crystal, theory, W_sep [J/m2], shortest distance across the interface [Å], interface dipole [eV]
CaS(100) on top of AgLaOS(102), r2SCAN+rVV10, 1.09, 2.26, -0.433